## P4N6O (Pnnm)
DFT (PBEsol) results
effective mass of electrons: 0.62 mₑ

## ordered SrAuAs₀.₇₅P₀.₂₅ (Imm2)
r2SCAN meta-GGA results
remark: without LO-TO splitting
maximum zone-center phonon frequency (no LO-TO splitting): 307 cm⁻¹

## W2Rh4Pt3 (C2/m)
r2SCAN meta-GGA results
plasma frequency: 4.28 eV
RMS Fermi velocity: 3.38 ×10⁵ m/s
ρλ: 10.1 ×10⁻¹⁶ Ω m²
plasma frequency along the direction where it is lowest: 3.16 eV
plasma frequency along the direction where it is highest: 5.09 eV
ρ_0λ along the best axis: 7.39 ×10⁻¹⁶ Ω m²

## ThRh₂Au (P4/mmm), NM calculation
r2SCAN meta-GGA results
average volume per atom: 18.2 Å^3/atom

## Li2YInBr6 (R3)
r2SCAN+rVV10 results
m*_DOS (electrons): 14 mₑ
effective density of states for electrons at T = 300 K: 1.3e+21 cm⁻³
ΔE to next CB: 0.01 eV
effective mass of a hole (m*_h): 3.4 mₑ
m_h* (DOS): 6.1 mₑ
effective density of states in the valence band at 300 K: 3.8e+20 cm⁻³

## KTlI₂ (R3m), ε_[112̄0] = +1.5%, uniaxial
DFT (PBEsol) results
static dielectric constant ε_0: 9.9

## CsLaCoCl₆ (C2)
r2SCAN+U+rVV10 results
cobalt 3d band centre (filled states only, valence band top at zero): -2.57 eV
chlorine 3p occupation number per atom: 5.6
chlorine 3p band centre (filled states only, valence band top at zero): -1.32 eV

## MgScCrS4 (Imma)
r2SCAN meta-GGA results
E_hull: 27 meV atom⁻¹
cohesive energy: 4.63 eV/atom
ρ: 2.93 g/cm^3